DFT results

Compound, Space group, System, Theory, Remark, top zone-centre optical mode [1/cm], experiment
AgZrSi2O7, C2, -, DFT-r2SCAN, without LO-TO splitting, 1084, -
AgYO3, "Pbcm, #57", -, DFT-r2SCAN, without LO-TO splitting, 682, -
Mn2N, P63/mmc, at 2 GPa, DFT-r2SCAN, without LO-TO splitting, 587, -
CsGaUO2(PO4)2, P-1, -, DFT-r2SCAN, without LO-TO splitting, 1163, -
BaLaON, Pca21, -, DFT-r2SCAN, without LO-TO splitting, 510, -
Al5GaN5P, "P3m1, #156", -, MACE-MPA-0 (machine-learned potential), without LO-TO splitting, 778, -
ordered Mg0.5Cd0.5O, "I-42d, #122", at 12 GPa, DFT-PBEsol, without LO-TO splitting, 624, -
Cr8Mo, "I4/mmm, #139", -, PET-OMat-S (machine-learned potential), without LO-TO splitting, 343, -
CrLaF6, "Fm-3m, #225", -, r2SCAN+U, has imaginary modes; without LO-TO splitting, 623, -
ordered GeTe0.75S0.25, "P2/c, #13", -, r2SCAN+rVV10, has imaginary modes; without LO-TO splitting, 257, -
ScGdO2, "R-3m, #166", at 8 GPa, DFT-r2SCAN, without LO-TO splitting, 674, -
Hf2Si, "I4/mcm, #140", +2% uniaxial strain parallel to [110], rev-vdW-DF2, without LO-TO splitting, 340, -
MgCd3Zn3S7, R3m, -, PET-OMat-S (machine-learned potential), without LO-TO splitting, 371, -
LaTiSbO6, P-31c, -, DFT-r2SCAN, without LO-TO splitting, 710, -
TiLi3KS4, "P-43m, #215", -, DFT-PBEsol, without LO-TO splitting, 487, -
PdK2ClBr3, "Amm2, #38", -, DFT-PBEsol, without LO-TO splitting, 308, -
ZnSc2La, "P4/mmm, #123", -, DFT-PBEsol, without LO-TO splitting, 185, -
GeTaF7, "P21, #4", -, r2SCAN+rVV10, without LO-TO splitting, 695, -
Mo4TaNi, "Cmmm, #65", -, EAM (force field), without LO-TO splitting, 270, -
CoCs2Cl4, "Pnma, #62", -, r2SCAN+U+rVV10, without LO-TO splitting, 332, -
Ba2Zn2AsSbF2, P4mm, -, PET-MAD-S 1.6 (machine-learned potential), without LO-TO splitting, 254, -
chalcopyrite TlCuTe2, -, "(001) biaxial strain, ε = -1%", PET-MAD-S 1.6 (machine-learned potential), without LO-TO splitting, 181, -
Zn2Pt2YSr, "P-3m1, #164", -, DFT-PBEsol, without LO-TO splitting, 204, -
CrBeO4, "I-4, #82", -, r2SCAN+U, without LO-TO splitting, 997, -
In2Al3P5, I-4m2, at 3 GPa, PET-MAD-S 1.6 (machine-learned potential), without LO-TO splitting, 469, -
Cu2BaAs2, "P4/mmm, #123", -, DFT-HSE06, without LO-TO splitting, 210, -
La2GaTe, Cmcm, -, DFT-PBEsol, without LO-TO splitting, 161, -
CuSn3O4, "Amm2, #38", -, r2SCAN+rVV10, without LO-TO splitting, 552, -
RuO2, P42/mnm, -1.5% biaxial strain in the (001) plane, DFT-PBEsol, without LO-TO splitting, 753, "unstrained RuO2 (rutile, P42/mnm): highest zone-centre phonon 716 cm⁻¹ (single crystal, B2g, highest of Raman-active modes only, Raman scattering)"
TaLiO2, "P63/mmc, #194", -, DFT-PBEsol, without LO-TO splitting, 678, -
Ag7Sn, Fm-3m, "+1.5% biaxial strain in the (111) plane, other dimensions held", GFN1-xTB (tight binding), without LO-TO splitting, 176, -
In3Al2Sb2As3, R3m, -, SevenNet-l3i5 (machine-learned potential), without LO-TO splitting, 342, -